## ZrMoS4 [P-6m2]
DFT (LDA) results
conventional cell volume (6 atoms): 112.7 Å³

## orthorhombic Ga2Te3 [Imm2, no. 44]
DFT-PBEsol results
cell volume: 306.3 Å³
number of formula units Z: 2

## rhombohedral TiHfC [R3m, no. 160]
MACE-MPA-0 (machine-learned potential) results
volume of the unit cell (hexagonal axes, 9 atoms): 132.6 Å³
volume per atom: 14.73 Å³

## low-temperature orthorhombic NiLa2O4
DFT-PBEsol results
unit cell volume (28 atoms): 362.5 Å³

## tetragonal MgZnPt2Sr [I-4m2, no. 119]
PET-OMAD-S (machine-learned potential) results
volume of the unit cell (10 atoms): 200.6 Å³

## hexagonal Bi2Ge3O9 [P63/m, no. 176]
DFT-r2SCAN results
volume of the unit cell (28 atoms): 420.6 Å³
volume per atom: 15.02 Å³

## rhombohedral Ag7MnO2 [R-3m, no. 166]
DFT-r2SCAN results
cell volume V (hexagonal axes, Z = 3): 456.6 Å³

## hexagonal WS2 [P63/mmc, no. 194]
rev-vdW-DF2 results
conventional cell volume: 107.7 Å³
number of formula units Z: 2
volume per atom: 17.95 Å³

## tetragonal Al2GaIn2N5 [I-4m2, no. 119]
DFT-r2SCAN results
cell volume V (20 atoms): 250.1 Å³

## NaLiVF6 [P312]
OFR2 results
volume of the conventional unit cell: 99.78 Å³
number of atoms in the cell: 9

## rock-salt TiC [Fm-3m]
WC results
volume of the unit cell (Z = 4): 79.62 Å³

## KNaLi2Be4Sb4 [C2/m]
DFT-r2SCAN results
remark: doubtful: this method may have relaxed the cell to another structure than the given one
unit cell volume (24 atoms): 513.2 Å³
volume per atom: 21.38 Å³

## NbSiC2 [P63mc]
DFT-PBEsol results
volume of the unit cell (8 atoms): 97.14 Å³

## orthorhombic BiPO4 [Cmmm, no. 65]
DFT-PBEsol results
conventional cell volume (Z = 2): 138.6 Å³

## Zr2CuAl3 [P63/mmc]
DFT-r2SCAN results
conventional cell volume: 202.7 Å³
number of formula units Z: 2

## rhombohedral PbNiCl6 [R-3, no. 148]
optB88-vdW results
unit cell volume (hexagonal axes, 24 atoms): 581.1 Å³

## Li3SrReN3 [R-3]
DFT-r2SCAN results
volume of the conventional unit cell (hexagonal axes, Z = 6): 582.7 Å³
volume per atom: 12.14 Å³

## D019 GaFe3
DFT-r2SCAN results
unit-cell volume (8 atoms): 97.12 Å³

## V2InC [P63/mmc]
DFT-HSE06 results
unit cell volume: 104.0 Å³
number of formula units Z: 2

## tetragonal Ta12O11 [I4/mmm, no. 139]
DFT-r2SCAN results
cell volume: 589.7 Å³
number of formula units Z: 2

## BaSc2HfO6 [R32]
DFT-PBE results
cell volume (hexagonal axes, 30 atoms): 407.0 Å³

## monoclinic V2U2AuCsO12 [Pc, no. 7]
DFT-r2SCAN results
unit cell volume (36 atoms): 645.1 Å³

## monoclinic Pu2Ba3LiO9 [Cm, no. 8]
DFT-r2SCAN results
unit cell volume: 463.8 Å³
number of formula units Z: 2

## Ba2LaTaO6 [C2/m]
DFT-r2SCAN results
unit cell volume: 324.0 Å³
number of atoms in the cell: 20